DFT results

| crystal | symmetry | method | result |
|---|---|---|---|
| cubic Laves phase ThOs2 | - | r2SCAN | electrons per atom (filled shells, Th 6d) 2.8; band centre from the Fermi level (filled shells, Th 6d) -3.15 eV; electrons per atom (filled shells, Th 5f) 0.7; band centre from the Fermi level (filled shells, Th 5f) -1.92 eV; electrons per atom (filled shells, Os 5d) 6.8; band centre from the Fermi level (filled shells, Os 5d) -2.86 eV |
| orthorhombic MnRu6Al5 | Cmmm | r2SCAN | electrons per atom (filled shells, Mn 3d) 5.5; band centre from the Fermi level (filled shells, Mn 3d) -2.61 eV; electrons per atom (filled shells, Ru 4d) 7.6; band centre from the Fermi level (filled shells, Ru 4d) -2.23 eV; electrons per atom (filled shells, Al 3p) 2.0; band centre from the Fermi level (filled shells, Al 3p) -3.61 eV |